{"formula": "TiMo3N2", "sg": "Imm2", "xc": "PBE", "cell volume V (12 atoms) [Å³]": 144.4, "volume per atom [Å³]": 12.03}
{"formula": "Cs2TeI6", "sg": "Fm-3m", "xc": "LAK", "cell volume [Å³]": 1701, "number of formula units Z": 4}